We ran r2SCAN+rVV10 on the (131) surface of Pb3Bi2Te6 in Fddd and found that its specific surface energy is 0.4 J/m2. We ran DFT (r2SCAN) on an Au₄BaLa(100) slab in No. 119 (slab thickness = 6.3 Å) (remark: doubtful: the cell's symmetry or starting geometry may have kept it from a lower structure) and found that its specific surface energy is 0.8 J/m2. When a C14 Mn₂Ta(101̄0) slab (terminated by Mn over 2 Ta) is calculated with DFT (r2SCAN), the specific surface energy is 2.5 J/m2. When the (010) surface of CsAgI2 in C2/c is calculated with DFT (r2SCAN), the specific surface energy is 0.1 J/m2. When an InNb₂SnV₄(011) slab in No. 38 is calculated with DFT (r2SCAN), the specific surface energy is 1.6 J/m2. We ran r2SCAN+U on a HfO₆PtTi(101̄2) slab in No. 149 and found that its specific surface energy is 1.6 J/m2. We ran PET-OMat-S (machine-learned potential) on an AgCu₃Pd₂(101) slab in No. 123 (slab thickness = 8.5 Å) and found that its specific surface energy is 1.5 J/m2. We ran DFT (r2SCAN) on the (010) surface of Y5ScN6 in C2/m (15.3 Å film) and found that its specific surface energy is 2.3 J/m2. When a H₈Mg₃Rb₂(021) slab in No. 12 is calculated with DFT (r2SCAN), the specific surface energy is 0.3 J/m2. We ran OFR2 on an InSn₂Y₂(100) slab in No. 127 (slab thickness = 15.4 Å) (remark: doubtful: it includes the strain energy of another functional's geometry) and found that its specific surface energy is 0.8 J/m2. We ran MEAM (force field) on a Ni₃Pd(112̄0) slab in No. 166 (slab thickness = 3.9 Å) and found that its specific surface energy is 1.8 J/m2. We ran DFT (r2SCAN) on an Ag₃Mg₁₃(011) slab in No. 187 and found that its specific surface energy is 0.8 J/m2. We ran DFT (r2SCAN) on the (11-20) surface of Zr5GaSn3 in P63/mcm and found that its specific surface energy is 1.7 J/m2. We ran DFT (r2SCAN) on the (011) surface of Ca2Pd2Sb in Fdd2 and found that its specific surface energy is 0.8 J/m2. We ran optPBE-vdW on a CdGeK₂Se₄(001) slab in No. 121 (slab thickness = 16.9 Å) (remark: doubtful: it includes the strain energy of another functional's geometry) and found that its specific surface energy is 0.7 J/m2. We ran r2SCAN+rVV10 on a Si₂Te₃(101̄2) slab in No. 162 and found that its specific surface energy is 0.3 J/m2.